Calculated properties

r2SCAN meta-GGA gives Ta on Zr's site next to a vacancy of Zr in monoclinic ZrO2 in P21/c a lowest energy found relative to the nearest pair (charge -3, 4.56 Å apart) of 0.53 eV. r2SCAN meta-GGA predicts that F_O–Ge_Y in cubic yttrium sesquioxide in Ia3̄, no. 206 has a lowest energy found relative to the nearest pair (charge +2, 4.0 Å apart) of 0.50 eV, a lowest energy found relative to the nearest pair (charge +2, 4.22 Å apart) of 0.61 eV, a lowest energy found relative to the nearest pair (charge +2, 4.47 Å apart) of 0.56 eV, a lowest energy found relative to the nearest pair (charge +2, 4.49 Å apart) of 0.54 eV, a lowest energy found relative to the nearest pair (charge +2, 4.5 Å apart) of 0.51 eV and a lowest energy found relative to the nearest pair (charge +2, 4.51 Å apart) of 0.55 eV. r2SCAN meta-GGA predicts that C_Si–Mg_Si in β-trisilicon tetranitride has a lowest energy found relative to the nearest pair (charge -2, 3.89 Å apart) of 0.64 eV.